First-principles data

| crystal | space group | case | functional | remark | result | experimental value |
|---|---|---|---|---|---|---|
| Ba3Dy4O9 | R32 | - | r²SCAN | signs depend on the cell's orientation | piezoelectric stress coefficient (e11) 0.04 C/m²; piezoelectric stress coefficient (e14) -0.18 C/m² | - |
| CmIr₃P | I4mm | - | r²SCAN | - | calculated band gap with spin-orbit coupling 0.00 eV | - |
| KNa5(PO4)2 | P21 | - | r²SCAN | - | electronic permittivity 2.20; lowest optical vibration at Γ 51 cm⁻¹; highest vibration at Γ, with the longitudinal shift 1087 cm⁻¹; mean frequency of the polar vibrations 219 cm⁻¹ | - |
| Ga3 In1 N4 | P3m1 | - | r²SCAN | - | mean on site force constant (In) 312 N/m; mean on site force constant (Ga) 272 N/m; mean on site force constant (N) 275 N/m | - |
| Fe1 Se2 Ta1 | P2₁/c | - | r²SCAN+rVV10 | - | volume 20.1 Å³ per atom | - |
| carbon | Fd3̄m | -2.4% biaxial strain in the (110) plane | GGA-PBEsol | without LO-TO splitting | highest zone-center phonon 1400 cm⁻¹ | unstrained C (diamond, Fd-3m): highest zone-centre phonon = 1331 cm⁻¹ (Raman) |
| CsNiFeF6 | Imma | - | r²SCAN+U | - | electron effective mass 11.00 electron masses | - |
| C11H9NO4 | P-1 | - | r²SCAN+rVV10 | - | electrons per atom (filled shells, N 2p) 3.6; band centre from the valence band top (filled shells, N 2p) -6.53 eV | - |
| Pd3AuInSn | P3m1 | - | r²SCAN | - | lattice constant a 4.573 Å; lattice constant c 5.666 Å; density 12.13 g/cm³; mean distance to the nearest neighbour 2.727 Å | - |
| TaW5Mo | Fmm2 | - | EAM (force field) | - | volume 16.1 Å³ per atom | - |
| Ca3 Pd4 Zn2 | C2/m | - | r²SCAN | - | volume 20.8 Å³ per atom | - |
| In1 S3 Si1 | P3̄1m | +1% biaxial strain in the (0001) plane | HSE06+D3 | - | lowest optical phonon at the zone centre (negative if imaginary) 53.72 cm⁻¹ | - |
| Sr4AsSe2 | Cmcm | - | r²SCAN+rVV10 | - | field gradient Vzz (As) 9.23 ×10²¹ V/m²; field gradient's asymmetry (As) 0.93; quadrupole coupling size (As) 69.4 MHz; highest NQR line (As) 39.4 MHz; field gradient Vzz (Se) -0.58 ×10²¹ V/m²; field gradient's asymmetry (Se) 1 | - |
| BaCa7Mg5 | Imm2 | - | r²SCAN | - | plasma frequency 2.63 eV; rms Fermi velocity 3.08 ×10⁵ m/s; resistivity times mean free path 24.5 ×10⁻¹⁶ Ω m²; lowest plasma frequency 2.16 eV; highest plasma frequency 3.18 eV; resistivity times mean free path along best axis 18.2 ×10⁻¹⁶ Ω m² | - |
| Mn1 O5 P1 V1 | P1̄ | - | r²SCAN+U | - | quadrupole coupling size (V) 6.93 MHz; highest NQR line (V) 1.48 MHz; field gradient Vzz (P) 0.55 ×10²¹ V/m²; field gradient's asymmetry (P) 0.51 | - |
| Ce2 Co3 Ga5 | Ibam | - | r²SCAN | - | density 7.88 g/cm³; energy above competing phases 53 meV/atom; cohesive energy 4.06 eV/atom; states at Fermi level 0.58 per eV per atom | - |
| Bi2 La1 S6 Sr1 | P2₁/c | - | r²SCAN+rVV10 | - | field gradient Vzz (Sr) 3.22 ×10²¹ V/m²; field gradient's asymmetry (Sr) 0.49; quadrupole coupling size (Sr) 23.8 MHz; highest NQR line (Sr) 3.88 MHz; field gradient Vzz (La) 6.20 ×10²¹ V/m²; field gradient's asymmetry (La) 0.19 | - |
| Cd4 Se5 Sn1 | I4/mmm | +1% uniaxial strain along [110] | GGA-PBEsol | - | lowest optical phonon at the zone centre (negative if imaginary) 30.81 cm⁻¹ | - |
| AgBr2 | P4/nmm | (110) surface | r²SCAN+rVV10 | - | surface energy 0.15 J/m² | - |
| Se1 Te2 | P6₃mc | - | HSE | - | calculated band gap 0.80 eV | - |
| Cu2 Ni2 Zn1 | C2/m | - | r²SCAN | - | volume 11.3 Å³ per atom | - |
| Ba3 O9 Sc4 | R3̄m | - | r²SCAN | - | mean electronic permittivity 4.33 | - |
| Au1 Ga1 Y2 | Amm2 | - | r²SCAN | - | calculated band gap with spin-orbit coupling 0.00 eV | - |
| distrontium stannate | Cmce | - | r²SCAN | - | mean electronic relative permittivity 3.637; long-wavelength refractive index (mean over directions) 1.907 | - |
| BaPb2F6 | C2/m | - | r²SCAN | - | hole mass (along b) 1.8 m_e; hole mass (at 14° from the normal to the bc plane) 8.9 m_e; hole mass (at 14° from c) 24 m_e | - |
| Al1 Ni2 Pt3 | Cmmm | - | PET-OMat-S (machine-learned potential) | - | bulk modulus 204 GPa | - |
| Ba3 Ge2 O6 Sr1 | P3̄m1 | -1% biaxial strain in the (10-10) plane | rev-vdW-DF2 | doubtful | electron effective mass 0.73 electron masses | - |
| Gd1 Na1 O3 Pd1 | C2/m | - | r²SCAN shifted to the HSE06 gap | - | refractive index at long wavelengths 2.25; electronic permittivity 5.04; refractive index at 589 nm 2.38; birefringence at long wavelengths 0.343; birefringence at 589 nm 0.470; onset of direct absorption at 1 per μm 2.88 eV | - |
| zinc-blende ZnS | - | Mo interstitial migration, q=+3, unpaired electrons: 3 | RPA+ on r²SCAN's orbitals | this method missed its lab check | migration barrier (in all three dimensions) 1.52 eV | - |
| Na2MgNb4O8 | R-3m | - | HSE | - | calculated band gap 2.15 eV | - |
| Pt2 Se6 Sn1 | C2/m | - | r²SCAN+rVV10 | - | rms displacement at 298 K (Se, a) 0.096 Å; rms displacement at 298 K (Se, b) 0.084 Å; rms displacement at 298 K (Se, c) 0.091 Å | - |
| As1 In2 Pd8 | Immm | - | r²SCAN | - | permittivity at 633 nm (ε1) -8.1; permittivity at 633 nm (ε2) 17 | - |